Computed values

At the r²SCAN+D4 level, monoclinic RbBe₂F₅ [No. 5] shows an enthalpy of formation of -3.45 eV atom⁻¹.
At the HSE06 level, tetragonal HgCd(SeCN)₄ [No. 82] shows a calculated Eg (direct) of 3.48 eV, a calculated band gap in the presence of spin-orbit coupling of 3.23 eV and a calculated smallest direct gap including spin–orbit coupling (SOC) of 3.46 eV.